| formula | space group | method | high-frequency dielectric constant | ionic permittivity | refractive index (RI) | birefringence | reflectance in the transparent region below the gap | clamped-ion polarisability [Å³ per formula unit] |
|---|---|---|---|---|---|---|---|---|
| Zn2FeP2O8 | P-1 | r²SCAN+U and HSE06 | 2.79 | 4.92 | 1.67 | 0.011 | 0.063 | 14.0 |